Calculated properties

With r²SCAN, we obtain for a sheet of Hf2TiSe4Te2 a length of lattice vector a of 3.779 angstrom, a unit-cell parameter b of 19.67 angstrom and a distance between the outermost atomic planes of 3.390 angstrom. Calculations on La6In2C in Fm-3m with r²SCAN yield a length of lattice vector a of 10.35 angstrom, a density ρ of 6.449 g cm⁻³, an average distance from each atom to its closest neighbor of 2.784 angstrom, a shortest C–X distance (X in the first shell) of 2.534 angstrom and a largest C–ligand distance in the first coordination shell of 2.534 angstrom.